With DFT (r2SCAN), we obtain for CuPdRhV in #99 a V-site V_zz of 0.58 ×10²¹ V/m², an EFG asymmetry (V) of 0.00, a magnitude of the V quadrupole coupling constant of 0.735 MHz, a max. NQR freq. (V) of 0.157 MHz, a Rh-site V_zz of -5.86 ×10²¹ V/m² and an EFG asymmetry (Rh) of 0.00.
With r2SCAN+U, we obtain for CrSr2O4Cl in #57 a Cr-site V_zz of -5.31 ×10²¹ V/m², an EFG asymmetry (Cr) of 0.41, a magnitude of the Cr quadrupole coupling constant of 19.3 MHz, a max. NQR freq. (Cr) of 9.89 MHz, a Cl-site V_zz of -2.76 ×10²¹ V/m² and an EFG asymmetry (Cl) of 0.40.
Calculations on FeHo3B7 in #63 with DFT (r2SCAN) yield a Fe-site V_zz of 2.23 ×10²¹ V/m² and an EFG asymmetry (Fe) of 0.95.
With DFT (r2SCAN), we obtain for CaScPd2Ga2 in P-3m1 a Ga-site V_zz of 12.3 ×10²¹ V/m², an EFG asymmetry (Ga) of 0.00, a magnitude of the Ga quadrupole coupling constant of 50.7 MHz and a max. NQR freq. (Ga) of 25.3 MHz.